{"formula": "LaTiO₂N", "sg": "P2₁, monoclinic", "xc": "r2SCAN", "non-SOC r2SCAN band gap [eV]": 1.58}